When Cl8H2IK (P-1, no. 2) is calculated with r²SCAN+rVV10 shifted to the HSE06 gap, the onset of direct absorption at 1 per μm is 2.79 eV, the calculated onset above band gap is 0.04 eV, the onset of direct absorption at 10 per μm is 2.81 eV, the direct absorption at 589 nm is 0.00 per μm and the efficiency of an ideal solar cell 0.5 μm thick by direct absorption is 7.2 %. We ran r2SCAN on CrB-type YSi (Cmcm) (+1.6% uniaxial strain along [100]) and found that its lowest optical phonon at the zone centre (negative if imaginary) is 148.4 cm⁻¹. When AuCuSi (F-43m, no. 216) is calculated with PBEsol, the formation energy is -0.02 eV/atom. When CsKCd2Sb2 (P-3m1) is calculated with HSE06, the calculated band gap is 0.80 eV.